Computed values

formula	symmetry	system	functional	remark	result
La4Bi2S9	Pnma	Pb replacing Bi, site 4c at 0.43 0.25 0.44, in the growth that favours it most	r2SCAN+rVV10 with HSE06 band edges	further charges may be stable	E_f(q = +1, EF = E_VBM) 0.71 eV; E_f(q = -1, EF = E_VBM) 1.25 eV
CsY(SeO4)2	P-3m1	F replacing O, site 2d at 1/3 2/3 0.09, in equilibrium with the phases into which the crystal would decompose	r2SCAN with HSE06 band edges	The perfect crystal gains by a distortion that a defect or a carrier set off in another calculation, so it is probably unstable at 0 K, and these numbers are for the undistorted form	E_f(q = +1, EF = E_VBM) -1.16 eV; E_f(q = 0, EF = E_VBM) 1.11 eV; E_f(q = -1, EF = E_VBM) 4.59 eV
Mg2SeS	P3m1	S vacancy, in the growth that favours it most	r2SCAN with HSE06 band edges	-	E_f(q = +2, EF = E_VBM) -2.81 eV; E_f(q = +1, EF = E_VBM) -0.55 eV; E_f(q = 0, EF = E_VBM) 1.49 eV; E_f(q = -1, EF = E_VBM) 5.43 eV; E_f(q = -2, EF = E_VBM) 10.00 eV
CaV2O6	C2/m	Cl replacing O, site 4i at 0.09 0 0.73, in the growth that favours it most	r2SCAN with HSE06 band edges	-	E_f(q = +1, EF = E_VBM) -1.73 eV; E_f(q = 0, EF = E_VBM) 0.86 eV
clinobarylite (BaBe2Si2O7)	-	Be-on-Si antisite, in the growth that favours it most	r2SCAN with HSE06 band edges	further charges may be stable	E_f(q = 0, EF = E_VBM) 3.00 eV; E_f(q = -1, EF = E_VBM) 5.19 eV; E_f(q = -2, EF = E_VBM) 8.12 eV
cubic ZnIn2S4	Fd-3m	Sm replacing In, in the growth that favours it most	r2SCAN with HSE06 band edges	-	E_f(q = +2, EF = E_VBM) 1.38 eV; E_f(q = 0, EF = E_VBM) 0.86 eV
Na3As	P6_3/mmc	O replacing As, in the growth that favours it most	r2SCAN with HSE06 band edges	-	E_f(q = +1, EF = E_VBM) 0.23 eV; E_f(q = 0, EF = E_VBM) 0.96 eV
Pr2O2Te	I4/mmm	Pr vacancy, in the growth that favours it most	r2SCAN with HSE06 band edges	further charges may be stable	E_f(q = -2, EF = E_VBM) 4.45 eV; E_f(q = -3, EF = E_VBM) 5.02 eV
chalcopyrite ZnSiAs2	I-42d	Zn vacancy, in the growth that favours it most	r2SCAN with HSE06 band edges	further charges may be stable	E_f(q = +2, EF = E_VBM) 2.59 eV; E_f(q = -1, EF = E_VBM) 2.36 eV; E_f(q = -2, EF = E_VBM) 2.68 eV
BaMg3(CO3)4	R32	K replacing Ba, in the growth that favours it most	r2SCAN with HSE06 band edges	further charges may be stable	E_f(q = -1, EF = E_VBM) 1.75 eV
CuGa2AsTe2	I-4m2	Mg on Cu's site, in the growth that favours it most	r2SCAN+rVV10 with HSE06 band edges	-	E_f(q = +1, EF = E_VBM) 0.31 eV; E_f(q = 0, EF = E_VBM) 1.25 eV
ordered In0.2Al0.8Sb	Imm2	Sb-on-In antisite, in the growth that favours it most	r2SCAN+rVV10 with HSE06 band edges	-	E_f(q = +2, EF = E_VBM) 0.47 eV; E_f(q = +1, EF = E_VBM) 0.74 eV; E_f(q = 0, EF = E_VBM) 1.42 eV; E_f(q = -1, EF = E_VBM) 2.86 eV; E_f(q = -2, EF = E_VBM) 4.33 eV; E_f(q = -3, EF = E_VBM) 6.35 eV
pseudocubic Si3P4	P-43m	H interstitial, in the growth that favours it most	r2SCAN with HSE06 band edges	-	E_f(q = +1, EF = E_VBM) 0.26 eV; E_f(q = 0, EF = E_VBM) 1.24 eV; E_f(q = -1, EF = E_VBM) 2.83 eV
Sr2TbAlSe5	Cmc2_1	Sr vacancy, site 4a at 0 0.12 0, in the growth that favours it most	r2SCAN+rVV10 with HSE06 band edges	further charges may be stable	E_f(q = +2, EF = E_VBM) 1.82 eV; E_f(q = 0, EF = E_VBM) 2.82 eV; E_f(q = -1, EF = E_VBM) 2.90 eV; E_f(q = -2, EF = E_VBM) 3.71 eV
Bi2ZnZrO6	R3	Pb replacing Bi, site 3a at 0 0 0, in the growth that favours it most	r2SCAN with HSE06 band edges	further charges may be stable	E_f(q = -1, EF = E_VBM) 2.01 eV
Cu2InGaS4	I-4	Si on Ga's site, in the growth that favours it most	r2SCAN with HSE06 band edges	-	E_f(q = +1, EF = E_VBM) -0.50 eV; E_f(q = 0, EF = E_VBM) 1.15 eV
CaCuN	P4_2/mmc	Mg replacing Cu, in the growth that favours it most	r2SCAN with HSE06 band edges	further charges may be stable	E_f(q = +1, EF = E_VBM) 0.01 eV; E_f(q = 0, EF = E_VBM) 1.38 eV
BS2	P2_1/c	Cl replacing S, site 4e at 0.24 0.03 0.27, in the growth that favours it most	r2SCAN+rVV10 with HSE06 band edges	-	E_f(q = +1, EF = E_VBM) 1.03 eV; E_f(q = 0, EF = E_VBM) 1.91 eV; E_f(q = -1, EF = E_VBM) 3.57 eV
Li2Ti6O13	C2/m	Cl on O's site, site 4i at 0.16 0 0.9, in the growth that favours it most	r2SCAN with HSE06 band edges	further charges may be stable	E_f(q = +1, EF = E_VBM) -1.97 eV; E_f(q = 0, EF = E_VBM) 1.91 eV; E_f(q = -1, EF = E_VBM) 7.33 eV
Li4P2S6	P-3m1	Cl on S's site, site 6i at 0.23 0.77 0.24, in the growth that favours it most	r2SCAN with HSE06 band edges	-	E_f(q = +1, EF = E_VBM) -0.21 eV; E_f(q = 0, EF = E_VBM) 1.57 eV; E_f(q = -1, EF = E_VBM) 3.61 eV
zinc-blende AlAs	-	O replacing As, in the growth that favours it most	r2SCAN with HSE06 band edges	-	E_f(q = 0, EF = E_VBM) 3.06 eV; E_f(q = -1, EF = E_VBM) 4.57 eV
CdC4N2H4Cl2	C2/m	Se on Cl's site, in equilibrium with the phases into which the crystal would decompose	r2SCAN+rVV10 with HSE06 band edges	-	E_f(q = +2, EF = E_VBM) 0.61 eV; E_f(q = +1, EF = E_VBM) 0.39 eV; E_f(q = 0, EF = E_VBM) 1.86 eV; E_f(q = -1, EF = E_VBM) 4.30 eV
CuAlBr4	P-42c	Mg on Al's site, in equilibrium with the phases into which the crystal would decompose	r2SCAN+rVV10 with HSE06 band edges	further charges may be stable	E_f(q = 0, EF = E_VBM) 1.27 eV; E_f(q = -1, EF = E_VBM) 2.37 eV
Ag2Zr(SeO3)2F2	Cmce	F vacancy, site 8f at 0 0.15 0.39, in equilibrium with the phases into which the crystal would decompose	r2SCAN with HSE06 band edges	-	E_f(q = +1, EF = E_VBM) -0.55 eV; E_f(q = 0, EF = E_VBM) 2.33 eV; E_f(q = -1, EF = E_VBM) 4.41 eV